Calculated properties

Q: What does rVV10 give for Ga4Se3S in P63mc (+2.4% biaxial strain in the (0001) plane, other dimensions held)?
A: The lowest optical phonon at the zone centre (negative if imaginary) is 11.21 cm⁻¹.

Task: estimate the r2SCAN meta-GGA result for Ba$_3$As$_2$Sb in P$\bar{6}$2m, #189.
Answer: lowest optical phonon at the zone centre (negative if imaginary) 53.69 cm⁻¹, mean lattice thermal conductivity at 300 K 1.466 W/(m K), lattice thermal conductivity across the c axis at 300 K 1.559 W/(m K), lattice thermal conductivity along the c axis at 300 K 1.279 W/(m K) and mean lattice thermal conductivity at 300 K with a single isotope of each element 1.468 W/(m K)